Calculated properties

| Formula | Space group | Functional | Remark | Net magnetic moment [μB per formula unit] |
|---|---|---|---|---|
| Al$_{2}$GaMoNb$_{4}$ | Fmmm | r2SCAN meta-GGA | - | 0.00 |
| Sn$_{6}$CeLu | P4/mmm | PW91 | another spin order may be lower | 0.81 |
| ErCl$_{2}$ | R3m | r2SCAN+D4 | 4f moments left out | 0.00 |
| Al$_{2}$CuNaTe$_{4}$ | P2$_{1}$/m | r2SCAN+rVV10 | - | 0.00 |
| TaHfMg$_{3}$N$_{5}$ | P$\bar{1}$ | HSEsol | - | 0.00 |
| Ta$_{2}$Zn$_{2}$O$_{7}$ | C2/m | r2SCAN+rVV10 | - | 0.00 |
| ZrTiV2Pd12 | I4/mmm | PBEsol+SOC | another spin order may be lower | 2.68 |
| Ta$_{3}$Gd$_{12}$AsO$_{28}$ | C2/m | r2SCAN meta-GGA | the magnetic order is undecided | 28.00 |
| MgBi$_{2}$Y$_{6}$CaSe$_{6}$ | Fm$\bar{3}$m | r2SCAN+rVV10 | - | 0.00 |
| AlTh$_{3}$Si$_{3}$H$_{2}$ | P$\bar{6}$2m | r2SCAN meta-GGA | - | 0.00 |
| CuNaO | I4/mmm | r2SCAN+rVV10 | - | 0.00 |
| Sr2ZnSiS5 | Cc | r2SCAN meta-GGA | - | 0.00 |